Simulation summary

[r2SCAN+rVV10] PbBrCl (Pnma): cell volume V (12 atoms) = 325.4 Å³